DFT results

Formula, Symmetry, System, Method, Seebeck coefficient at 600 K and a carrier concentration of 1e+18 cm⁻³ [uV/K], Seebeck coefficient at 600 K and a carrier concentration of 1e+19 cm⁻³ [uV/K], Seebeck coefficient at 600 K and a carrier concentration of 1e+20 cm⁻³ [uV/K], Seebeck coefficient at 600 K and a carrier concentration of 1e+21 cm⁻³ [uV/K]
La₂CaS₂F₄, "I4/mmm, #139", holes, r2SCAN+SOC, 684, 486, 297, 155
calcium titanium trioxide, "Cmcm, #63", holes, HSE06+SOC, 717, 519, 323, 143